Computed values

r2SCAN gives TmCrGe [P4/nmm] (remark: 4f moments left out) a total magnetic moment per atom of 0.0 μB per atom. r2SCAN gives sternbergite (AgFe2S3) [Cmce] a total magnetic moment per atom of 0.0 μB per atom.